[EAM (force field)] Pt2Cu3 (space group P-3m1): unit-cell volume (5 atoms) = 68.99 Å³
[DFT-PBEsol] BaAl3 (space group Pmmm): unit-cell volume (Z = 1) = 92.35 Å³
[DFT-PBEsol] Pd12AuSn3 (space group P4/mmm): unit-cell volume = 248.8 Å³, number of atoms in the cell = 16
[DFT-r2SCAN] NbO2Br (space group Cmcm): unit-cell volume = 320.6 Å³, number of atoms in the cell = 16, volume per atom = 20.04 Å³
[DFT-r2SCAN] Ag2CdSnS4 (space group I-42m): unit-cell volume = 393.2 Å³, number of atoms in the cell = 16, volume per atom = 24.58 Å³
[rVV10] lizardite (Mg3H4Si2O9) (space group P31m): unit-cell volume (18 atoms) = 180.9 Å³
[DFT-r2SCAN] CrRu3 (space group Pm-3m): unit-cell volume (4 atoms) = 52.40 Å³
[PBE0] pyrochlore La2Hf2O7 (space group Fd-3m): unit-cell volume = 1248 Å³, number of atoms in the cell = 88
[DFT-r2SCAN] Heusler MgNi2In: unit-cell volume = 228.6 Å³, number of atoms in the cell = 16
[DFT (LDA)] CuNbO3 (space group R-3c): unit-cell volume (hexagonal axes, 30 atoms) = 319.9 Å³
[DFT-PBEsol] Ba4YSbO8 (space group Cmmm): unit-cell volume = 472.7 Å³, number of atoms in the cell = 28
[DFT-PBEsol] Cs2TeO4 (space group I4/mmm): unit-cell volume (Z = 2) = 252.6 Å³, volume per atom = 18.04 Å³
[r²SCAN+rVV10] MgCdS2 (space group P41212): unit-cell volume = 396.3 Å³, number of formula units Z = 4, volume per atom = 24.77 Å³
[r²SCAN+D3(BJ)-ATM] Sr2AuO2Br (space group R-3m): unit-cell volume (hexagonal axes) = 412.6 Å³, number of atoms in the cell = 18, volume per atom = 22.92 Å³
[revPBE] AlB2-type ScB2: unit-cell volume = 30.52 Å³, number of atoms in the cell = 3
[r²SCAN+rVV10] Ca3C18F2 (space group P-62m): unit-cell volume = 238.0 Å³, number of formula units Z = 1
[DFT-PBEsol] ScAlMgO4 (space group R3m): unit-cell volume (hexagonal axes, 21 atoms) = 226.0 Å³
[DFT-PBEsol] Li2Pd2Al (space group I4/mmm): unit-cell volume = 141.1 Å³, number of atoms in the cell = 10
[DFT-PBEsol] Sc2Pt2Ga3Al (space group Cm): unit-cell volume = 266.9 Å³, number of atoms in the cell = 16, volume per atom = 16.68 Å³
[r²SCAN+rVV10] Ta3Se (space group P4/ncc): unit-cell volume (Z = 20) = 1540 Å³, volume per atom = 19.25 Å³
[DFT-HSE06] Cu3Ga (space group Pm-3m): unit-cell volume (4 atoms) = 50.33 Å³
[DFT-PBEsol] Ta5VAg2 (space group P-4m2): unit-cell volume = 135.0 Å³, number of atoms in the cell = 8
[DFT-r2SCAN] CuCrS2 (space group R-3m): unit-cell volume (hexagonal axes, Z = 3) = 221.4 Å³
[SevenNet-l3i5 (machine-learned potential)] Nb4Ag (space group I4/mmm) (remark: doubtful: it relaxed to a cell whose proportions differ from the given one's by over 8%): unit-cell volume (10 atoms) = 184.9 Å³
[DFT (LDA)] Ga4PSb3 (space group R3m): unit-cell volume (hexagonal axes) = 617.4 Å³, number of atoms in the cell = 24
[DFT (LDA)] B19 NbPt: unit-cell volume (Z = 2) = 62.58 Å³
[PET-OMat-S (machine-learned potential)] CsUAuTe3 (space group Cmcm): unit-cell volume (Z = 4) = 885.2 Å³
[DFT-PBEsol] InAlO3 (space group R3c): unit-cell volume (hexagonal axes, Z = 6) = 306.1 Å³
[r²SCAN+rVV10] LaY2Te4 (space group Cmcm): unit-cell volume = 925.7 Å³, number of formula units Z = 4, volume per atom = 33.06 Å³
[DFT (LDA)] W6IrAl (space group Pm-3): unit-cell volume = 120.6 Å³, number of atoms in the cell = 8
[r²SCAN+U] Sr4CuRu3O12 (space group I4/mmm): unit-cell volume = 488.4 Å³, number of formula units Z = 2, volume per atom = 12.21 Å³
[DFT-PBE] low quartz (SiO2): unit-cell volume = 120.9 Å³, number of atoms in the cell = 9